With LAK, we obtain for ordered Sr$_{0.25}$Ba$_{0.75}$S (space group #166) a unit-cell volume (hexagonal axes) of 777.8 Å³ and a number of atoms in the cell of 24.
Calculations on TlPF6 (space group R-3m) with r²SCAN yield a unit-cell volume (hexagonal axes, 24 atoms) of 358.6 Å³ and a volume per atom of 14.94 Å³.
With MACE-MPA-0 (machine-learned potential), we obtain for α-NaMnO2 (space group C2/m) (remark: not the ground state) a unit-cell volume of 91.78 Å³ and a number of formula units Z of 2.
Calculations on tantalum monoarsenide (space group #109) with r²SCAN yield a unit-cell volume of 139.2 Å³ and a number of formula units Z of 4.